Computed values

Within r²SCAN, Cl8 Li2 Mg3 [C2/m] is found to have an energy above the convex hull of 14 meV/atom, an atomisation energy per atom of 3.56 eV atom⁻¹ and a mass per unit volume of 2.23 g/cm3.
I2 Li1 O4 Sb3 [Amm2] was studied in r²SCAN, where its energy above the convex hull equals 62 meV/atom, its atomisation energy per atom equals 3.55 eV atom⁻¹, its mass per unit volume equals 5.87 g/cm3 and its formation energy with SOC equals -1.228 eV atom⁻¹.
Within r2SCAN+rVV10, As2 In1 Se6 [C2/c] is found to have an energy above the convex hull of 109 meV/atom, an atomisation energy per atom of 2.93 eV atom⁻¹ and a mass per unit volume of 4.45 g/cm3.
Ba11 Ir4 O24 [I41/a] was studied in r²SCAN, where its energy above the convex hull equals 0.0 meV/atom, its atomisation energy per atom equals 5.23 eV atom⁻¹, its mass per unit volume equals 7.02 g/cm3 and its formation energy with SOC equals -2.183 eV atom⁻¹.
Cu1 Na1 Np1 Te3 [Cmcm] was studied in r2SCAN+rVV10, where its energy above the convex hull equals 26 meV/atom, its atomisation energy per atom equals 3.84 eV atom⁻¹, its mass per unit volume equals 6.77 g/cm3 and its formation energy with SOC equals -0.882 eV atom⁻¹.
Within r²SCAN, Cs2Bi2Al2O7 [P-3m1] is found to have an energy above the convex hull of 0.0 meV/atom, an atomisation energy per atom of 4.75 eV atom⁻¹, a mass per unit volume of 5.41 g/cm3 and a formation energy with SOC of -2.155 eV atom⁻¹.
Ag2 Cl4 Cs1 Tl1 [I222] was studied in r2SCAN+rVV10, where its energy above the convex hull equals 56 meV/atom, its atomisation energy per atom equals 3.02 eV atom⁻¹, its mass per unit volume equals 4.88 g/cm3 and its formation energy with SOC equals -1.154 eV atom⁻¹.
Within r²SCAN, Fr3 Na1 O8 [I-42m] is found to have an energy above the convex hull of 42 meV/atom, a mass per unit volume of 5.00 g/cm3 and a formation energy with SOC of -0.840 eV atom⁻¹.
Within r²SCAN, K2LaAcO4 [P2/m] is found to have an energy above the convex hull of 5 meV/atom, an atomisation energy per atom of 5.38 eV atom⁻¹, a mass per unit volume of 5.44 g/cm3 and a formation energy with SOC of -2.815 eV atom⁻¹.
Ho1 O12 P4 Rb1 [P21/c] was studied in r²SCAN (remark: 4f levels left out), where its energy above the convex hull equals 0.0 meV/atom and its mass per unit volume equals 3.94 g/cm3.
C24H32FeN8O4 [P-1] was studied in r2SCAN+rVV10, where its energy above the convex hull equals 206 meV/atom, its atomisation energy per atom equals 4.72 eV atom⁻¹ and its mass per unit volume equals 1.40 g/cm3.
ordered ScPtSb0.5As0.5 [Pm] was studied in r²SCAN, where its energy above the convex hull equals 23 meV/atom, its atomisation energy per atom equals 5.40 eV atom⁻¹, its mass per unit volume equals 9.22 g/cm3 and its formation energy with SOC equals -1.250 eV atom⁻¹.
Within r²SCAN, Cs2 O8 P2 Zr1 [P-3m1] is found to have an energy above the convex hull of 0.0 meV/atom, an atomisation energy per atom of 5.63 eV atom⁻¹ and a mass per unit volume of 3.73 g/cm3.
Cu1 Fe1 Na2 O4 [P2/m] was studied in r2SCAN+U, where its energy above the convex hull equals 30 meV/atom and its mass per unit volume equals 4.61 g/cm3.
K2Ga3 [I4/mmm] was studied in r²SCAN, where its energy above the convex hull equals 0.0 meV/atom, its atomisation energy per atom equals 2.27 eV atom⁻¹ and its mass per unit volume equals 3.49 g/cm3.
LaCuZnP2 [P3m1] was studied in r²SCAN, where its energy above the convex hull equals 0.0 meV/atom, its atomisation energy per atom equals 4.13 eV atom⁻¹ and its mass per unit volume equals 5.66 g/cm3.